DFT results

1. Fe9Ti7O24 (space group P1): r2SCAN+U energy above hull (E_hull) 15 meV/atom, density 4.81 g/cc
2. TlSnBr2F (space group P2_1/m, monoclinic): r2SCAN+rVV10 energy above hull (E_hull) 24 meV/atom, E_coh 3.29 eV per atom, density 6.09 g/cc, DFT+SOC formation energy -1.313 eV per atom
3. SrAu2F12 (space group P-4m2, tetragonal): r2SCAN+rVV10 energy above hull (E_hull) 0.0 meV/atom, E_coh 3.05 eV per atom, density 4.90 g/cc, DFT+SOC formation energy -1.732 eV per atom
4. Cd4ZnO5 (space group I4): r2SCAN meta-GGA energy above hull (E_hull) 51 meV/atom, E_coh 3.28 eV per atom, density 7.96 g/cc
5. Rb2UOS3 (space group Immm, orthorhombic): r2SCAN+rVV10 energy above hull (E_hull) 44 meV/atom, E_coh 4.69 eV per atom, density 4.63 g/cc, DFT+SOC formation energy -1.890 eV per atom
6. BaSrReN3 (space group P6_3/mmc, hexagonal): r2SCAN meta-GGA energy above hull (E_hull) 0.0 meV/atom, E_coh 5.25 eV per atom, density 6.03 g/cc, DFT+SOC formation energy -0.953 eV per atom
7. PbPuTiO6 (space group P-31c, trigonal): r2SCAN meta-GGA energy above hull (E_hull) 95 meV/atom, E_coh 5.62 eV per atom, density 7.42 g/cc, DFT+SOC formation energy -2.537 eV per atom
8. Rb3LiMn2Cl8 (space group P-3m1, trigonal): r2SCAN+U+rVV10 energy above hull (E_hull) 61 meV/atom, density 2.76 g/cc
9. Ca2SiS4 (space group P2_1, monoclinic): r2SCAN meta-GGA energy above hull (E_hull) 39 meV/atom, E_coh 4.68 eV per atom, density 2.50 g/cc
10. RbCeGaSe4 (space group P2_1/m, monoclinic): r2SCAN+rVV10 energy above hull (E_hull) 74 meV/atom, E_coh 4.12 eV per atom, density 5.04 g/cc
11. AuCrO4 (space group P2_1/m, monoclinic): r2SCAN+U energy above hull (E_hull) 86 meV/atom, density 5.94 g/cc, DFT+SOC formation energy -1.060 eV per atom
12. ordered Bi2Te1.5S1.5 (space group R3m, rhombohedral): r2SCAN+rVV10 energy above hull (E_hull) 14 meV/atom, E_coh 3.05 eV per atom, density 7.20 g/cc, DFT+SOC formation energy -0.256 eV per atom
13. Eu2GeS4 (space group P21/m): r2SCAN meta-GGA energy above hull (E_hull) 7 meV/atom, E_coh 4.45 eV per atom, density 4.91 g/cc [measured: density = 4.8 g/cm³ (Sr2GeS4 type, X-ray density)]
14. Sr2Cr2F10·H2O (space group Cmce): r2SCAN+U energy above hull (E_hull) 0.0 meV/atom, density 3.93 g/cc
15. Y2MnO4(AsO4) (space group I-4m2): r2SCAN+U energy above hull (E_hull) 67 meV/atom, density 4.61 g/cc
16. Ag2InAlO4 (space group P-3m1, trigonal): r2SCAN meta-GGA energy above hull (E_hull) 96 meV/atom, E_coh 4.50 eV per atom, density 6.82 g/cc
17. BaSr2CdBr8 (space group P2/m, monoclinic): r2SCAN+rVV10 energy above hull (E_hull) 89 meV/atom, E_coh 3.63 eV per atom, density 4.10 g/cc
18. C12H9Cl2N3O4 (space group P-1, triclinic): r2SCAN+rVV10 energy above hull (E_hull) 245 meV/atom, E_coh 5.07 eV per atom, density 1.75 g/cc
19. FeSc(AsO4)2 (space group I-4m2): r2SCAN+U energy above hull (E_hull) 54 meV/atom, density 4.69 g/cc
20. InGa7As8 (space group F-43m): r2SCAN meta-GGA energy above hull (E_hull) 14 meV/atom, E_coh 3.26 eV per atom, density 5.32 g/cc
21. Nb4Ni5Sn5 (space group I-4): r2SCAN meta-GGA energy above hull (E_hull) 0.0 meV/atom, E_coh 4.96 eV per atom, density 8.02 g/cc, DFT+SOC formation energy -0.295 eV per atom
22. C10H8Cl2O3 (space group Cc, monoclinic): r2SCAN+rVV10 energy above hull (E_hull) 261 meV/atom, E_coh 4.95 eV per atom, density 1.69 g/cc
23. Sr2CeInS5 (space group Cmc2_1, orthorhombic): r2SCAN+rVV10 energy above hull (E_hull) 23 meV/atom, E_coh 4.90 eV per atom, density 4.37 g/cc
24. tavorite-type Fe(SO4)F (space group C2/c, monoclinic): r2SCAN+U energy above hull (E_hull) 0.0 meV/atom, density 3.42 g/cc